First-principles data

amorphous Hf67Zr25Zn8 oxide
functional: r2SCAN+rVV10
remark: a learned potential made the glass
phonon contribution to the entropy at 300 K: 2.45 k_B per atom
vibrational zero-point energy: 66.7 meV/atom

CrV3C2N2 [P-6m2, No. 187]
functional: PBEsol+DMFT
Sommerfeld coefficient γ: 24.472 mJ/(mol K²)